Crystal	Space group	System	Theory	Remark	Substitution energy [eV]
wurtzite AlAs	-	Ge atom occupying an Al lattice site, 1 in 18	LDA	doubtful: it includes the strain energy of another functional's geometry	1.6
wurtzite AlN	P63mc	S substituting for N, 1 in 18	PBE+D3(BJ)	doubtful: it includes the strain energy of another functional's geometry	4.4
vacancy-ordered double perovskite Cs2TeCl6	-	In atom occupying a Te lattice site, 1 in 4	r²SCAN	-	-1.5
W4Mo	R-3m	V substituting for Mo, 1 in 7	r²SCAN	doubtful: it includes the strain energy of another functional's geometry	-0.5